Compound; Space group; Theory; MLIP-predicted lowest ω_opt(Γ) (< 0 if imaginary) [1/cm]; Maximum phonon frequency at Γ from a machine-learned interatomic potential (no NAC) [1/cm]; Minimum phonon frequency over cell-doubling q-points with a machine-learned interatomic potential (negative values denote imaginary frequencies) [1/cm]; Most negative phonon frequency (MLIP, 0 if no imaginary modes) [1/cm]; MLIP maximum phonon frequency [1/cm]; Average phonon frequency from a machine-learning interatomic potential [1/cm]
orthorhombic SrScZrN3; #44; PET-MAD, harmonic, on a structure that the potential relaxed and DFT didn't; 77; 656; 58; 0; 772; 321